Simulation summary

## ordered Sc₀.₂₅Ga₀.₂₅Al₀.₅N (P4mm, #99)
MACE-MPA-0+D3(BJ) (machine-learned potential) results
frequency of the lowest Γ-point optical mode (negative values denote imaginary frequencies): 98.02 1/cm